At the DFT-HSE06 level, gamma-germanium(IV) nitride shows a calculated E_g of 3.4 eV.
At the DFT-r2SCAN level, tetragonal Sr2MgAg3In4 intermetallic (No. 115) shows an absorption cross section per unit volume of a small sphere in water from 400 to 700 nm of 31 μm²/μm³ and an absorption cross section per unit volume of a small sphere in water from 700 to 1350 nm of 4.1 μm²/μm³.
At the r2SCAN+rVV10 level, Ga4AlSb5 (R3m) (at 600 K) shows a κ_ph of 13 W/(m K), a lattice thermal conductivity without isotope scattering of 13 W/(m K), a lattice thermal conductivity of a polycrystal with 100 nm grains of 5.4 W/(m K), a lattice thermal diffusivity of 9.1 mm²/s, a constant-volume heat capacity of 1.43 MJ/(m³ K) and a specific-heat-weighted anharmonic phonon linewidth in percent of frequency of 1.2.
At the DFT-r2SCAN level, orthorhombic Gd3GaO6 (gadolinium gallium oxide) (No. 36) shows a lattice vibrational free energy at 50 K of 58 meV per atom, a lattice vibrational free energy at 100 K of 56 meV per atom, a lattice vibrational free energy at 200 K of 45 meV per atom, a lattice vibrational free energy at 298 K of 26 meV per atom, a lattice vibrational free energy at 600 K of -69 meV per atom and a lattice vibrational free energy at 1000 K of -252 meV per atom.
According to r2SCAN+DMFT at 600 K with a fixed double counting, paramagnetic, HfNbFe3Rh (R3m) (double counting: fixed, bands: r2scan, kelvin: 600) has a calculated paramagnetic-phase band gap from dynamical mean-field theory of 0.0 eV, a max. long-lived local moment m_z (DMFT, PM phase) of 0.82 μ_B and a largest unscreened (instantaneous) local moment along one axis within DMFT of 1.99 μ_B.
According to DFT-HSE06, cubic Ba2TlNbO6 (barium thallium niobium oxide) (No. 225) has a lowest optical-branch frequency at the BZ center (negative for an imaginary mode) of -87.54 1/cm.
According to DFT-r2SCAN, tetragonal CrRu2Zn2 intermetallic (No. 139) has a stiffness matrix element C11 of 240 GPa, a stiffness matrix element C12 of 107 GPa, a stiffness matrix element C13 of 148 GPa, a stiffness matrix element C33 of 191 GPa, a stiffness matrix element C44 of 123 GPa and a stiffness matrix element C66 of 89.8 GPa.
At the DFT-HSE06 level, tetragonal SrPbP (strontium lead phosphide) (No. 129) shows a lowest optical-branch frequency at the BZ center (negative for an imaginary mode) of 41.93 1/cm.
According to r2SCAN shifted to the HSE06 gap + SOC, orthorhombic Pb3CdCl8 (lead cadmium chloride) (No. 21) has a calculated optical absorption onset relative to E_g of 0.01 eV, a photon energy at which the direct absorption coefficient reaches 10 μm⁻¹ of 3.94 eV, a linear absorption coefficient (direct transitions, 589 nm) of 0.00 per μm and an ideal solar cell efficiency for a 0.5 μm thick absorber with direct absorption only of 7.9 %.
According to DFT-r2SCAN, C29H4 (P-1) has an E_f of 0.0 eV/atom.
According to DFT-PBEsol, BaCu3O4 (Cmmm) (-0.75% uniaxial strain along [100]) (remark: doubtful) has a calculated E_g of 0.0 eV.
According to DFT-r2SCAN, NiRu5Ga6 (Immm) has a mean Bader effective charge Q_B of Ni of -0.18 e, a mean Bader effective charge Q_B of Ru of -0.62 e and a mean Bader effective charge Q_B of Ga of 0.54 e.